First-principles data

DFT (r2SCAN) run on Hf3 Mo2 N3 in I4/mmm, spin polarisation off finished: bulk modulus = 274 GPa